DFT results

[r2SCAN] LiMg2AlO4 (I4/mmm, No. 139): volume of the unit cell (Z = 2) = 137.4 Å³
[r2SCAN] V4Nb4Mo (I4/mmm, No. 139): volume of the unit cell (18 atoms) = 281.6 Å³
[SevenNet-l3i5+D3(BJ) (machine-learned potential)] chalcopyrite MgGeAs2: volume of the unit cell (Z = 4) = 394.6 Å³, volume per atom = 24.66 Å³
[r2SCAN] Cd2P3I (C2/c): volume of the unit cell = 581.7 Å³, number of formula units Z = 4, volume per atom = 24.24 Å³
[r2SCAN] PdPt2Bi2 (R-3m): volume of the unit cell (hexagonal axes, Z = 3) = 320.6 Å³
[r2SCAN+rVV10] TaFe2As3 (P63/mcm, No. 193): volume of the unit cell (Z = 2) = 195.1 Å³, volume per atom = 16.26 Å³
[r2SCAN] Hf7Nb2N9 (I4mm): volume of the unit cell = 1234 Å³, number of atoms in the cell = 108, volume per atom = 11.43 Å³
[HISS+SOC] LaPd2As2 (Fmmm, No. 69): volume of the unit cell (Z = 4) = 384.5 Å³, volume per atom = 19.23 Å³